Calculated properties

Task: estimate the PBEsol+DMFT result for Ni8Ga (I4/mmm).
Answer: Sommerfeld parameter γ 87.138 mJ/(mol K²)

Task: estimate the PET-MAD, harmonic, on a structure that the potential relaxed and DFT didn't result for monoclinic Ag2CuO4Sb (P21/c).
Answer: ω$_{upper}$/ω$_{lower}$ of the lowest phonon gap (MLIP, 1 if none) 1.28, ZPE (MLIP) 53.3 meV atom⁻¹ and vibrational entropy at 298 K from a machine-learning potential 212.0 J/(mol K)